Computed values

Crystal & Space group & Method & Result \\
\hline
CoNi3Rh3 & P63/m & r2SCAN + spin-orbit coupling & Co orbital moment for magnetization along the c axis 0.090 Bohr magnetons; Ni orbital moment for magnetization along the c axis 0.056 Bohr magnetons; local orbital moment on Ni for spin quantisation along the a axis 0.056 Bohr magnetons \\
RbCr(C$_2$O$_4$)$_2$·2H$_2$O & C2/m & r2SCAN + spin-orbit coupling & μ$_{orb}$ of Cr (spins ∥ b) -0.027 Bohr magnetons \\
MnCoAl$_5$ & P4/mmm & r2SCAN + spin-orbit coupling & Co orbital moment for magnetization along the c axis 0.009 Bohr magnetons; local orbital moment on Co for spin quantisation along the a axis 0.006 Bohr magnetons \\
Fr$_2$FeF$_6$ & I4/mmm & r2SCAN + spin-orbit coupling & local orbital moment on Fe for spin quantisation along the a axis -0.001 Bohr magnetons \\